First-principles data

Crystal  Method  Common logarithm of the solubility per cubic centimeter  Dopant supersaturation [eV]
Ti-doped (10^20.52 cm⁻³) MoTe2 alloyed with 20% MoSe2 and grown at 800 °C with an anion share of 0.8  VASP (PBEsol with hybrid band edges)  19.26  0.580
ZnTe with 1% ZnSe, doped with 10^19.93 cm⁻³ P and 10^19.3 cm⁻³ Cl, grown at 1000 °C with anion share 0.32  HSE (33% exact exchange) defect and phase energies in mass action  19.66  0.174